Calculated properties

Formula	Symmetry	Method	Result
Ca2MgSe3	#71	SCAN+rVV10	unit cell volume (12 atoms) 289.1 Å³
Sr2LaTaO6	#123	MACE-MPA-0 (machine-learned potential)	unit cell volume 164.7 Å³; number of formula units Z 1